r²SCAN+U+rVV10 shifted to the HSE06 gap run on Cl8Co2KRh [R-3] finished: refractive index perpendicular to the c axis at 589 nm = 2.07, refractive index along the c axis at 589 nm = 2.08
a dielectric-dependent hybrid with spin–orbit coupling run on β-(Al0.125Ga0.875)2O3/β-(Al0.625Ga0.375)2O3 interface, coherently strained to (001)-oriented β-(Al0.625Ga0.375)2O3 (remark: this method failed a lab check: barrier for holes) finished: valence-band offset (β-(Al0.125Ga0.875)2O3 minus β-(Al0.625Ga0.375)2O3) = 0.173 eV
r²SCAN+rVV10 run on La4PdSe2S [P2/m] finished: reflectivity at 450 nm = 23 %, reflectivity at 550 nm = 26 %, reflectivity at 633 nm = 26 %, reflectivity at 650 nm = 33 %
r²SCAN+rVV10 run on HfNa3Se8Y3 [R-3m] finished: electric field gradient Vzz at Hf = -0.61 ×10²¹ V/m², quadrupole asymmetry parameter for hafnium = 0.00, Hf quadrupolar coupling magnitude = 49.7 MHz, highest nuclear quadrupole resonance frequency of hafnium = 10.7 MHz
r²SCAN run on Rh2Sc7Te2 [Imm2] finished: wavelength at the reflectance minimum = 500 nm, reflectivity at the dip wavelength = 36 %
r²SCAN+rVV10 run on zinc-blende GeC [F-43m], temperature: 300 finished: phonon thermal conductivity κph in the direction where it is highest, from the Boltzmann equation with r2SCAN at 300 K = 275.27 W/m-K, average LTC at 300 K excluding isotope scattering, from r2SCAN Boltzmann transport calculations = 1120.81 W/m-K, fractional four-phonon contribution to the inverse lifetime of heat-carrying phonons at 300 K from Boltzmann transport theory at the r2SCAN level = 2.0 %, mean free path above which phonons carry half of the heat at 300 K (Boltzmann transport, r²SCAN) = 373.8 nm, lattice thermal conductivity along the a axis at 300 K from the Boltzmann transport equation with r2SCAN = 275.27 W/m-K, lattice thermal conductivity along the b axis at 300 K (BTE, r2SCAN) = 275.27 W/m-K
r²SCAN run on BiRhGeO6 [P-31c] finished: G = 70.4 GPa, elastic modulus (E) = 179 GPa, Poisson's ratio σ = 0.27, density = 7.31 g/cm^3, bulk modulus −V(∂P/∂V) = 122 GPa, A^U = 0.82
r²SCAN+rVV10 run on C28H26N4O6 [P-1] finished: ΔE_hull = 273 meV/atom, cohesive energy of the solid = 5.02 eV/atom, density = 1.35 g/cm^3